Simulation summary

According to r²SCAN, YFeRuB2 (I-4m2) has a ratio of absorption cross-section to particle volume for a small sphere suspended in water at wavelengths of 400 to 700 nm of 14 μm²/μm³ and a ratio of absorption cross-section to particle volume for a small sphere suspended in water at wavelengths of 700 to 1350 nm of 6.8 μm²/μm³.
At the PET-MAD, harmonic, on a structure that the potential relaxed and DFT didn't level, GaHfN (P3m1) shows a MLIP-predicted lowest ω_opt(Γ) (< 0 if imaginary) of 5 cm^-1, a highest Γ-point phonon frequency without LO-TO splitting (machine-learning potential) of 675 cm^-1, a MLIP-predicted frequency of the softest cell-doubling mode (negative for an unstable mode) of -72 cm^-1, a frequency of the most unstable phonon mode with a machine-learned interatomic potential (negative, or 0 if all modes are stable) of -72 cm^-1 and a highest phonon frequency from a machine-learned interatomic potential of 675 cm^-1.